Computed values

Zn3WN4 in Pmn21, p-type conduction by r2SCAN + SOC => highest power factor over relaxation time (with a coefficient of at least 100 microvolt per K, 300 K) 5.6 ×10¹⁰ W/(m K² s)
IrSiTe in P21/c, p-type conduction by HSE06 + SOC => highest power factor over relaxation time (300 K) 25 ×10¹⁰ W/(m K² s), highest power factor over relaxation time (600 K) 62 ×10¹⁰ W/(m K² s), highest power factor over relaxation time (900 K) 89 ×10¹⁰ W/(m K² s)
Cs2Al2O(AsO4)2 in P-1, electrons by HSE06 + SOC => highest power factor over relaxation time (300 K) 2.8 ×10¹⁰ W/(m K² s), highest power factor over relaxation time (600 K) 7.8 ×10¹⁰ W/(m K² s), highest power factor over relaxation time (900 K) 14 ×10¹⁰ W/(m K² s)
PbCdO3 in Pnma, electrons by r2SCAN + SOC (remark: The undoped crystal's own electrons and holes change the coefficient by 10 μV/K or more up to 10¹⁸ per cm³ at 300 K, up to 10¹⁹ at 600 K and up to 10¹⁹ at 900 K, and the second set's often at heavier doping and lower temperature too. Those values hang on the gap, and on giving electrons and holes the same relaxation time. r2SCAN usually makes a gap too narrow) => highest power factor over relaxation time (with a coefficient of at least 100 microvolt per K, 900 K) 6.0 ×10¹⁰ W/(m K² s)
sulvanite-type Cu3NbSe4, p-type conduction by r2SCAN + SOC => highest power factor over relaxation time (300 K) 13 ×10¹⁰ W/(m K² s), highest power factor over relaxation time (600 K) 35 ×10¹⁰ W/(m K² s), highest power factor over relaxation time (900 K) 52 ×10¹⁰ W/(m K² s)
sphalerite-type CdSe, p-type conduction by r2SCAN + SOC (remark: The undoped crystal's own electrons and holes change the coefficient by 10 μV/K or more up to 10¹⁸ per cm³ at 900 K, and the second set's often at heavier doping and lower temperature too. Those values hang on the gap, and on giving electrons and holes the same relaxation time. r2SCAN usually makes a gap too narrow. HSE06 gives these bands a gap of 1.39 eV) => highest power factor over relaxation time (300 K) 6.9 ×10¹⁰ W/(m K² s), highest power factor over relaxation time (600 K) 26 ×10¹⁰ W/(m K² s), highest power factor over relaxation time (900 K) 54 ×10¹⁰ W/(m K² s)
I-Cu2WS4 in I-42m, p-type conduction by HSE06 + SOC => highest power factor over relaxation time (300 K) 14 ×10¹⁰ W/(m K² s), highest power factor over relaxation time (600 K) 36 ×10¹⁰ W/(m K² s), highest power factor over relaxation time (900 K) 53 ×10¹⁰ W/(m K² s)
Ga4SbAs3 in P-43m, p-type conduction by r2SCAN + SOC (remark: The undoped crystal's own electrons and holes change the coefficient by 10 μV/K or more up to 10¹⁸ per cm³ at 600 K and up to 10¹⁹ at 900 K, and the second set's often at heavier doping and lower temperature too. Those values, of which some even have their sign reversed, hang on the gap, and on giving electrons and holes the same relaxation time. r2SCAN usually makes a gap too narrow. HSE06 gives these bands a gap of 0.69 eV) => highest power factor over relaxation time (300 K) 5.8 ×10¹⁰ W/(m K² s), highest power factor over relaxation time (600 K) 22 ×10¹⁰ W/(m K² s), highest power factor over relaxation time (900 K) 46 ×10¹⁰ W/(m K² s)